Calculated properties

Calculations on CuO$_3$Y (space group #167) (under biaxial strain of -0.8% in the (0001) plane) with PBEsol+DMFT yield a Sommerfeld parameter γ of 4.040 mJ/(mol K²).